Within r²SCAN, HfGaGdCaO₆ (space group Pc) is found to have a cell volume (20 atoms) of 238.8 Å³. Cu₄NiPt₄ (space group I4/mmm) was studied in GGA-PBEsol, where its cell volume (18 atoms) equals 234.7 Å³ and its volume per atom equals 13.04 Å³. Within BEEF-vdW, AgPt₂Mg₃ (space group P4/mmm) is found to have a cell volume (6 atoms) of 102.9 Å³. Within GGA-PBE, CdHg3S3Te (space group Pmm2) is found to have a cell volume (8 atoms) of 188.7 Å³ and a volume per atom of 23.59 Å³. Within MACE-MPA-0+D3(BJ) (machine-learned potential), RbK5I6 (space group C2/m) is found to have a cell volume of 1051 Å³ and a number of atoms in the cell of 24. In (space group R-3m) was studied in BLYP, where its cell volume (hexagonal axes, 36 atoms) equals 1425 Å³ and its volume per atom equals 39.59 Å³. Within DFT-LDA, Ga₂SbAs (space group Cm) is found to have a cell volume (16 atoms) of 398.9 Å³. Pt₂Ta (space group Cmcm) was studied in SevenNet-l3i5 (machine-learned potential) (remark: doubtful), where its cell volume equals 198.1 Å³, its number of formula units Z equals 4 and its volume per atom equals 16.51 Å³. Within vdW-DF3-opt2, Cu₂As₂O₇ (space group C2/m) is found to have a cell volume of 275.7 Å³ and a number of atoms in the cell of 22. GaZr₂Sb₃ (space group P-4m2) was studied in HISS+SOC, where its cell volume (Z = 1) equals 132.5 Å³. InSb-I was studied in HSE06+D3, where its cell volume (Z = 4) equals 267.4 Å³. Within r²SCAN+rVV10, NbS₂ (space group P-3m1) is found to have a cell volume of 58.70 Å³ and a number of formula units Z of 1. Within r²SCAN-L, Ti3WAl2 (space group P4/mmm) is found to have a cell volume (Z = 1) of 96.27 Å³. Within vdW-DF3-opt2, BiLuSe₃ (space group R3m) is found to have a cell volume (hexagonal axes, 15 atoms) of 413.6 Å³. YSc4InN6 (space group P3m1) was studied in r²SCAN, where its cell volume (12 atoms) equals 145.4 Å³. Within GGA-PBE, SnHf₂S₆ (space group P-3m1) is found to have a cell volume of 241.4 Å³ and a number of atoms in the cell of 9. Within HSE06+D3, BiTe₂Br₄ (space group P-1) is found to have a cell volume of 529.7 Å³, a number of atoms in the cell of 14 and a volume per atom of 37.83 Å³. Within GGA-PBEsol, Cr₄VTi (space group F-43m) is found to have a cell volume (24 atoms) of 301.2 Å³. Within r²SCAN, Cu₃PSe₄ (space group P-43m) is found to have a cell volume of 164.0 Å³ and a number of formula units Z of 1. Within PBE0+SOC, AlGaAg₂Se₄ (space group I-42m) is found to have a cell volume of 397.9 Å³, a number of formula units Z of 2 and a volume per atom of 24.87 Å³. Within r²SCAN, ZnK₂F₄ (space group I4/mmm) is found to have a cell volume (14 atoms) of 214.0 Å³. Within r²SCAN, CsHgAlF6 (space group Imma) is found to have a cell volume of 576.4 Å³ and a number of formula units Z of 4. TaHf₃N (space group Pm-3m) was studied in MACE-MPA-0 (machine-learned potential), where its cell volume (5 atoms) equals 86.98 Å³. Within r²SCAN, B1 LuS is found to have a cell volume of 154.1 Å³, a number of formula units Z of 4 and a volume per atom of 19.26 Å³.